AgZn4 (Immm) by r2SCAN -> bare conduction-electron plasma energy Ep 8.72 eV, unscreened plasma energy (minimum over polarisation directions) 7.52 eV, lowest plasmon energy 10.76 eV, plasmonic quality factor −ε1/ε2 at 633 nm 1.7, solar-weighted absorptance of an optically thick sample 16 %, VLT (10 nm film) 19 %